* MnCoSi2 [P21]: r²SCAN+rVV10 conventional cell volume (Z = 2) 88.32 Å³
* Al1 N6 Sc5 [C2/m]: DFT-PBE conventional cell volume 266.1 Å³, number of formula units Z 2
* beta-tin monotelluride: MACE-MPA-0 (machine-learned potential) conventional cell volume (8 atoms) 261.8 Å³
* Co2 In1 Li3 O6 [C2/m]: DFT-PBEsol conventional cell volume 213.9 Å³, number of formula units Z 2
* Mn5Co [Amm2]: DFT-r2SCAN conventional cell volume 123.6 Å³, number of formula units Z 2
* rhombohedral nickel subsulphide: DFT-PBE conventional cell volume (hexagonal axes, 15 atoms) 202.4 Å³
* Ti4GaAl3 [Pmmm]: MACE-MPA-0 (machine-learned potential) conventional cell volume 128.0 Å³, number of formula units Z 1
* O5 Ta1 V1 [P21/m]: PET-OMat-S+D3(BJ) (machine-learned potential) conventional cell volume (Z = 2) 169.3 Å³, volume per atom 12.09 Å³
* Pd3 Sc2 [Cmcm]: DFT-r2SCAN conventional cell volume (Z = 4) 342.4 Å³
* L12 AgAu3 [Pm-3m]: MACE-MPA-0 (machine-learned potential) conventional cell volume 72.08 Å³, number of formula units Z 1
* B1 Co1 N2 [P-6m2]: DFT (LDA) (remark: doubtful: it relaxed to a cell whose proportions differ from the given one's by over 8%) conventional cell volume (Z = 1) 39.21 Å³
* Ge1 O8 Sn1 Sr4 [Cmmm]: rigid-ion Morse (force field) conventional cell volume (28 atoms) 392.5 Å³
* Si1 Sn1 [P3m1]: DFT-HSE06 conventional cell volume 271.0 Å³, number of formula units Z 5
* NiOsCl6 [C2]: PBE+D3(BJ) conventional cell volume (16 atoms) 353.3 Å³
* Al1 Au4 Ga3 O8 [P1]: DFT-PBEsol conventional cell volume 242.7 Å³, number of formula units Z 1
* B4 Cd1 H16 Mg1 [Cmm2]: PET-OMat-S (machine-learned potential) conventional cell volume 409.8 Å³, number of atoms in the cell 44
* Li2SrGeO4 (lithium strontium germanate) [I-42m]: DFT-PBE conventional cell volume 194.1 Å³, number of atoms in the cell 16, volume per atom 12.13 Å³
* In3 Na1 Sb2 Te2 [P-4m2]: r²SCAN+SOC conventional cell volume (Z = 1) 295.7 Å³
* Co3 Fe1 [P4/mmm]: DFT-r2SCAN conventional cell volume 89.44 Å³, number of formula units Z 2
* As2 Ga4 P1 Sb1 [R3m]: DFT-r2SCAN conventional cell volume (hexagonal axes) 565.6 Å³, number of formula units Z 3
* TlBiS2 (thallium bismuth sulfide) [R-3m]: DFT-r2SCAN conventional cell volume (hexagonal axes, 12 atoms) 327.8 Å³, volume per atom 27.32 Å³
* C1 Hf1 V1 [Fmmm]: DFT-r2SCAN conventional cell volume (24 atoms) 294.2 Å³, volume per atom 12.26 Å³
* AlWO5 [P-1]: r²SCAN+rVV10 conventional cell volume (Z = 8) 588.6 Å³
* S5 Sn4 Zn1 [I4/mmm]: BLYP conventional cell volume 549.3 Å³, number of atoms in the cell 20